At the the Boltzmann equation for a metal (r2SCAN, scaled by Ziman's formula, with PBEsol's spin-orbit correction) level, AcBiInSb [P2₁/m] (spin-orbit: if heavy) shows a r2SCAN Ziman electron-phonon resistivity at 77 K, SOC-corrected where applicable of 13.52 μΩ·cm.

At the r2SCAN meta-GGA level, NaPbIF2 [Cmcm] shows a m*h,a of 0.49 m0 and an effective hole mass along the crystallographic c axis of 0.64 m0.

According to r2SCAN+rVV10 with HSE06 band edges, hexagonal YGa₂(11-20) deposited on monoclinic Gd₃BiO₃(20-1) (remark: this method failed a lab check: a barrier's change between two metals on one substrate; 4f levels left out) has a Schottky barrier height for electrons of 0.89 eV and a Schottky barrier height for holes of -0.27 eV.

At the MACE-MPA-0 (machine-learned potential) level, Ba₂CoPtSb₂ [P-6m2] shows a ΔEf of -0.64 eV atom⁻¹.

According to r2SCAN+rVV10 shifted to the HSE06 gap, C13H10N4 [Cc] has a refractive index at 589 nm for light polarized at 24° to a of 1.61, a RI at 589 nm (along b) of 1.94 and a refractive index at 589 nm at 24° to the c axis of 6.45.

At the HSE06 hybrid DFT level, the IrMg₃O₆(11-20) surface [R-3] (outermost layer O, subsurface Mg, from the bulk band edges) shows a surface ionization potential (IP) of 7.32 eV.

According to HSE06 hybrid DFT, Br₆CaK₂Mg [P2₁/c] has a calculated direct band gap of 5.68 eV, a calculated band gap in the presence of spin-orbit coupling of 5.51 eV and a calculated lowest direct bandgap including spin-orbit interaction of 5.51 eV.

At the MACE-MPA-0 (machine-learned potential) level, MgSe₇Y₄ [Cm] (+2% uniaxial strain along [010]) shows a mean atomic volume of 25.7 Å³/atom.

At the HSE06 hybrid DFT level, BF₃Na₂O₄S [P-1] shows a calculated direct band gap of 8.07 eV and a calculated band gap in the presence of spin-orbit coupling of 8.03 eV.

At the r2SCAN meta-GGA level, LiTb2CuO2Se2 [P-4m2] (remark: 4f levels left out) shows a calculated bandgap of 2.35 eV.

At the HSE06 hybrid DFT level, a F dopant on an O site (F_O) (site 2 of 6) in LaNbO₆Ti [C2] (1 in 24) shows a unit-cell edge length a of 11.26 Å, a b-axis lattice constant of 8.865 Å, a c of 5.260 Å, an avg. dopant–NN distance (2 neighbors) of 2.217 Å and a ΔV/V (per-atom volumes) of 0.984 %.

According to r2SCAN+rVV10, the fcc Ag(100)/monoclinic Ba₃P₁₄(011) interface has a shortest distance across the interface of 2.42 Å and an interface dipole of 0.513 eV.